DFT results

When C₅H₄N₂O₄Zn [No. 14] is calculated with r2SCAN+rVV10, the ⟨V_Bader⟩(Zn) is 9.4 Å^3, the ⟨V_Bader⟩(C) is 7.7 Å^3, the ⟨V_Bader⟩(O) is 14.7 Å^3, the ⟨V_Bader⟩(N) is 14.7 Å^3 and the ⟨V_Bader⟩(H) is 4.6 Å^3.
When RbLi2PuCl6 [R-3] is calculated with r2SCAN+U, the ⟨V_Bader⟩(Rb) is 28.4 Å^3, the ⟨V_Bader⟩(Li) is 3.8 Å^3, the ⟨V_Bader⟩(Pu) is 20.3 Å^3 and the ⟨V_Bader⟩(Cl) is 33.6 Å^3.